Q: What does GFN1-xTB (tight binding) give for Ga2Al3P4As (space group Imm2)?
A: The volume of the conventional unit cell is 436.8 Å³ and the number of formula units Z is 2.